Ti2AuC (space group P63/mmc) by PBEsol+DMFT -> electronic heat capacity coefficient γ 10.716 mJ/(mol K²)
B19 MoPt by PBEsol+DMFT -> electronic heat capacity coefficient γ 4.242 mJ/(mol K²)
orthorhombic LaTiO3 (space group Pnma), (100) surface, 8.4 Å film by PBEsol+DMFT -> electronic heat capacity coefficient γ 12.655 mJ/(mol K²)
MoVSe$_{4}$ (space group Pm, #6), 2D sheet, 1-layer slab by PBEsol+DMFT -> electronic heat capacity coefficient γ 11.748 mJ/(mol K²)
Co2N (space group P-31m) by PBEsol+DMFT -> electronic heat capacity coefficient γ 14.904 mJ/(mol K²)
Hf$_{4}$NiGe (space group I422, #97) by PBEsol+DMFT -> electronic heat capacity coefficient γ 19.716 mJ/(mol K²)
V$_{6}$C$_{3}$N (space group R3, #146), in the unit cell of Ta$_{6}$C$_{3}$N by PBEsol+DMFT -> electronic heat capacity coefficient γ 41.14 mJ/(mol K²)
PtNi$_{2}$Cu$_{3}$ (0001) surface (space group R-3m, #166), 12.5 Å slab by PBEsol+DMFT -> electronic heat capacity coefficient γ 32.868 mJ/(mol K²)
Ir$_{5}$RhAl$_{6}$ (space group Cmmm, #65) by PBEsol+DMFT -> electronic heat capacity coefficient γ 7.58 mJ/(mol K²)
Co$_{5}$PdNi$_{2}$ (space group R3m, #160) by PBEsol+DMFT -> electronic heat capacity coefficient γ 112.80 mJ/(mol K²)
NiSi$_{2}$ (space group Pnnm, #58), in the unit cell of PtSi$_{2}$ by PBEsol+DMFT -> electronic heat capacity coefficient γ 3.006 mJ/(mol K²)
CoNiInSb (100) surface (space group P2$_{1}$, #4), 4.9 Å slab by PBEsol+DMFT -> electronic heat capacity coefficient γ 33.384 mJ/(mol K²)
LaNi$_{2}$B$_{2}$C (space group I4/mmm, #139) by PBEsol+DMFT -> electronic heat capacity coefficient γ 5.652 mJ/(mol K²)
TiRhPdGa (space group F-43m) by PBEsol+DMFT -> electronic heat capacity coefficient γ 9.308 mJ/(mol K²)
S<sub>4</sub>VW (space group Cmm2) by PBEsol+DMFT -> electronic heat capacity coefficient γ 7.824 mJ/(mol K²)
CoPSe (space group Pmn21) by PBEsol+DMFT -> electronic heat capacity coefficient γ 0.357 mJ/(mol K²)